Computed values

Within r2SCAN, from the Fermi surface, PaRhSn in P-62m is found to have a mean plasma frequency of 2.06 eV. Within r2SCAN, from the Fermi surface, KNb<sub>4</sub>O<sub>5</sub>F in P4/mmm is found to have a mean plasma frequency of 2.59 eV. Within r2SCAN, from the Fermi surface, AgGa<sub>3</sub> in R-3m is found to have a mean plasma frequency of 8.59 eV. Cu3AlTe4 in Pmn21 was studied in r2SCAN, from the Fermi surface, where its mean plasma frequency equals 2.93 eV. Co2GaGe2 in P-3m1 was studied in r2SCAN, from the Fermi surface, where its mean plasma frequency equals 3.97 eV. K2BaBi3O9 in P-3m1 was studied in r2SCAN+rVV10, from the Fermi surface, where its mean plasma frequency equals 3.41 eV. Mo3S3Br in R-3 was studied in r2SCAN+rVV10, from the Fermi surface, where its mean plasma frequency equals 1.61 eV. Within r2SCAN, from the Fermi surface, titanium trialuminide in I4/mmm is found to have a mean plasma frequency of 3.34 eV.